DFT results

With r²SCAN, we obtain for orthorhombic CaTi2O4 (Cmcm, orthorhombic) a formation energy of -3.23 eV/atom.
Calculations on Ca3PdSi3 (C2/m) with r²SCAN yield a density of 3.41 g/cm³, an energy above competing phases of 10 meV/atom, a cohesive energy of 4.17 eV/atom and a states at Fermi level of 0.31 per eV per atom.
Calculations on tetragonal Ti2WGe2 (P4/mbm, tetragonal) with PBEsol yield a formation energy of -0.55 eV/atom.
Calculations on Ca3Zn2Si4 (C2/m) with r²SCAN yield a wavelength (dip in reflectance) of 410 nm and a reflectance (dip in reflectance) of 40 %.